Calculated properties

We ran HISS on AgGaCl3Br (P1) (-2% uniaxial strain along [100]) and found that its minimum optical phonon frequency ω_min at the Γ point (imaginary modes negative) is 24.13 cm-1.
We ran PET-OMat-S (machine-learned potential) on AuCu₃Y₂ (P4mm) and found that its minimum optical phonon frequency ω_min at the Γ point (imaginary modes negative) is 46.19 cm-1.
When RhNiCu3Al5 (P4mm) is calculated with HSE, the minimum optical phonon frequency ω_min at the Γ point (imaginary modes negative) is 79.08 cm-1.
We ran PET-OMAD-S (machine-learned potential) on SZr₂ (P6₃/mmc) (+1.5% uniaxial strain along [0001], other dimensions held) and found that its minimum optical phonon frequency ω_min at the Γ point (imaginary modes negative) is 62.84 cm-1.